Computed values

PET-OMAD-S (machine-learned potential) gives ZrTiN2 (R-3m) a unit cell volume (hexagonal axes) of 126.5 Å³, a number of formula units Z of 3 and a volume per atom of 10.54 Å³.
PET-MAD-S 1.6 (machine-learned potential) gives rhombohedral Pb<sub>4</sub>Mg<sub>3</sub>S<sub>7</sub> (R-3m, no. 166) a unit cell volume (hexagonal axes) of 951.8 Å³ and a number of atoms in the cell of 42.
DFT-PBEsol gives Ca2InTaO6 (I4/m) a unit cell volume (20 atoms) of 253.2 Å³.
MACE-MPA-0 (machine-learned potential) predicts that inverse Heusler CoFe<sub>2</sub>Si (F-43m, no. 216) has a unit cell volume of 177.2 Å³ and a number of formula units Z of 4.
PET-OMat-S (machine-learned potential) predicts that tetragonal SnAl<sub>4</sub>Ni (P4/mmm, no. 123) has a unit cell volume (Z = 1) of 113.7 Å³.
DFT (LDA) predicts that orthorhombic Cu<sub>2</sub>GeTe<sub>3</sub> (Imm2, no. 44) has a unit cell volume of 315.0 Å³, a number of atoms in the cell of 12 and a volume per atom of 26.25 Å³.
DFT (r2SCAN) predicts that hexagonal HfU<sub>3</sub>Sb<sub>5</sub> (P6<sub>3</sub>/mcm, no. 193) has a unit cell volume of 474.3 Å³, a number of formula units Z of 2 and a volume per atom of 26.35 Å³.
r2SCAN+D3 gives orthorhombic LuLa<sub>3</sub>Se<sub>6</sub> (Pnnm, no. 58) a unit cell volume of 1078 Å³ and a number of atoms in the cell of 40.
PET-OMAD-S+D3(BJ) (machine-learned potential) gives tetragonal OCl<sub>2</sub> (I4<sub>1</sub>/amd, no. 141) a unit cell volume of 457.1 Å³ and a number of formula units Z of 8.
rigid-ion Morse (force field) predicts that monoclinic Zn<sub>4</sub>MgO<sub>5</sub> (Cm, no. 8) has a unit cell volume of 234.9 Å³ and a number of formula units Z of 2.
DFT-PBEsol predicts that famatinite Cu<sub>3</sub>SbS<sub>4</sub> has a unit cell volume (Z = 2) of 303.2 Å³.
MACE-MPA-0 (machine-learned potential) gives orthorhombic Pd<sub>8</sub>Ge<sub>3</sub>Si (Pmm2, no. 25) a unit cell volume of 181.9 Å³ and a number of formula units Z of 1.
r2SCAN+rVV10 predicts that La2ZnRhSe6 (P21/c) has a unit cell volume (Z = 4) of 909.6 Å³.
DFT (r2SCAN) predicts that trigonal AlCuIr<sub>2</sub> (P3m1, no. 156) has a unit cell volume (Z = 1) of 54.39 Å³ and a volume per atom of 13.60 Å³.
PET-MAD-S 1.6 (machine-learned potential) gives orthorhombic TaNb<sub>3</sub>O<sub>8</sub> (C222, no. 21) a unit cell volume of 286.4 Å³, a number of formula units Z of 2 and a volume per atom of 11.93 Å³.
MACE-MPA-0 (machine-learned potential) predicts that MgLa3Ru (Pm-3m) has a unit cell volume (5 atoms) of 170.2 Å³.